Within r2SCAN+rVV10 shifted to the HSE06 gap, Tl2PbHgBr4 in C2/m, #12 is found to have a calculated blueshift of the absorption onset from the bandgap of 0.55 eV, an E_onset (direct absorption, α = 10/μm) of 3.31 eV, a direct absorption coefficient at 589 nm of 0.00 per μm and a η_max of an ideal 0.5 μm thick solar cell (direct transitions only) of 5.8 %.